monoclinic NbSbO4 (No. 9)
functional: a learned potential, harmonic, at constant volume, without any electrons' part, on a structure that the potential relaxed and DFT didn't
harmonic heat capacity at 298 K by a learned potential: 113.4 J/(mol K)

tetragonal Ti2GaAl2 (No. 83)
functional: r2SCAN
energy above the convex hull: 15 meV atom⁻¹
cohesive energy per atom: 4.36 eV atom⁻¹
D(EF): 0.55 per eV per atom
unenhanced Sommerfeld coefficient γ: 6.45 mJ/(mol K²)
calculated density: 4.63 g cm⁻³